compound; symmetry; functional; result
Mn14CrCo intermetallic; P4/mmm, no. 123; r²SCAN; "unit cell volume (16 atoms) 167.7 Å³; volume per atom 10.48 Å³"
Pd6BP; R-3, no. 148; r²SCAN; "cell volume (hexagonal axes) 345.6 Å³; number of formula units Z 3"
InKSiGeO6; C2, no. 5; r²SCAN; "cell volume 514.9 Å³; number of atoms in the cell 40"
TmPd2Si2 (thulium palladium silicide); I4/mmm, no. 139; r²SCAN; "unit cell volume 166.3 Å³; number of atoms in the cell 10; volume per atom 16.63 Å³"
ordered Hf0.5Zr0.5Se2; I-4m2, no. 119; r²SCAN; "conventional cell volume 321.4 Å³; number of atoms in the cell 12"
RbH2SI; Pmma, no. 51; HSE06; volume of the unit cell (Z = 2) 342.3 Å³
Hf2SnSiO8; P-1, no. 2; SevenNet-l3i5 (machine-learned potential); "cell volume V 136.7 Å³; number of atoms in the cell 12; volume per atom 11.39 Å³"
KZrS2 (potassium zirconium sulfide); P63/mmc, no. 194; r²SCAN; unit cell volume (8 atoms) 179.9 Å³
SrHF; F-43m, no. 216; LAK; "volume of the unit cell 198.8 Å³; number of atoms in the cell 12; volume per atom 16.57 Å³"
tetragonal zircon VBiO4; -; SevenNet-0 (machine-learned potential); volume of the conventional unit cell (24 atoms) 357.5 Å³
SnCdSeTe; R-3m, no. 166; PET-OMat-S (machine-learned potential); "volume of the unit cell (hexagonal axes) 678.3 Å³; number of atoms in the cell 24; volume per atom 28.26 Å³"
WMoCo6 intermetallic; P-6m2, no. 187; PBE; "unit cell volume 92.03 Å³; number of formula units Z 1; volume per atom 11.50 Å³"
MgCu2SiSe3Te; Cm; r²SCAN; unit cell volume (16 atoms) 372.8 Å³
MgRuO4 (magnesium ruthenium oxide); I41/amd, no. 141; PBEsol; "volume of the conventional unit cell 291.1 Å³; number of atoms in the cell 24"
Ag3AuS2 (silver gold sulfide); Ibam, no. 72; HSE06; "volume of the unit cell 486.6 Å³; number of atoms in the cell 24"
SrMgAgZn2 intermetallic; Imm2, no. 44; r²SCAN; unit cell volume (10 atoms) 223.8 Å³
K2SeI4; I4/mmm, no. 139; LDA; "volume of the unit cell (Z = 2) 533.1 Å³; volume per atom 38.08 Å³"
Be4B (beryllium boride); P4/nmm, no. 129; vdW-DF-cx; conventional cell volume (Z = 2) 79.30 Å³
ZrSnSe2Te2; Pm; r2SCAN+D3(BJ); volume of the unit cell (Z = 1) 177.7 Å³
Ba2Ca2SiGeO8; Pm; HSE06; "unit-cell volume 220.6 Å³; number of formula units Z 1"
tetragonal LiNH2; -; r²SCAN; "volume of the unit cell (Z = 8) 250.6 Å³; volume per atom 7.830 Å³"
L12 Ag3Au; Pm-3m, no. 221; PET-OMat-S (machine-learned potential); unit cell volume (Z = 1) 71.26 Å³
Ac2HgS4; I-42d; r²SCAN; unit cell volume (Z = 4) 879.5 Å³
hcp Y; P63/mmc, no. 194; PET-OMat-S (machine-learned potential); volume of the conventional unit cell (2 atoms) 65.71 Å³